{"formula": "PdCo2PtGe2", "sg": "P3m1", "xc": "r2SCAN", "volume of the unit cell (6 atoms) [Å³]": 81.77, "volume per atom [Å³]": 13.63}
{"formula": "β-Si3N4", "xc": "revPBE", "volume of the unit cell [Å³]": 151.1, "number of formula units Z": 2}
{"formula": "Sc2ZrInO", "sg": "P4/mmm", "xc": "r2SCAN", "volume of the unit cell (5 atoms) [Å³]": 88.49}
{"formula": "HfNbSe2Te2", "sg": "#12", "xc": "r2SCAN+rVV10", "volume of the unit cell [Å³]": 316.1, "number of atoms in the cell": 12}
{"formula": "AgCuZnGeTe4", "sg": "#82", "xc": "r2SCAN", "volume of the unit cell (Z = 2) [Å³]": 461.7}
{"formula": "Ti4MoTe4", "sg": "#87", "xc": "r2SCAN", "volume of the unit cell (Z = 2) [Å³]": 414.0}
{"formula": "beta-MgPd3", "sg": "#221", "xc": "r2SCAN", "volume of the unit cell (Z = 1) [Å³]": 60.76}
{"formula": "NdMnGe", "sg": "#129", "xc": "r2SCAN", "volume of the unit cell (Z = 2) [Å³]": 130.0, "volume per atom [Å³]": 21.67}